## Na₂LiOCl in No. 123
r²SCAN shifted to the HSE06 gap results
ordinary refractive index at 589 nm: 1.66
refractive index at 589 nm for light polarized along c: 1.63

## HfSnO4 in I-4m2
r²SCAN shifted to the HSE06 gap results
ordinary refractive index at 589 nm: 1.91
refractive index at 589 nm for light polarized along c: 1.93